DFT results

Crystal  Space group  Theory  DOS(E_F) [per eV per atom]
DyHg3  P63/mmc  r²SCAN  0.45
Mg2AlTi3S8  R-3m  r²SCAN  0.22